Simulation summary

According to PBEsol+DMFT, Co₆Ge₅Al (Cmmm) has a largest persistent d-electron local moment in the paramagnet of 0.358 μB, a largest instantaneous d-shell magnetic moment of 1.375 μB and a mass enhancement m*/m of 1.617. At the r2SCAN+rVV10 level, hexagonal SrAg₅(101̄0) on tetragonal ZnGa₂Se₄(100) (remark: this method failed a lab check: work of separation) shows an ideal work of separation (W_sep) of 1.21 J m⁻².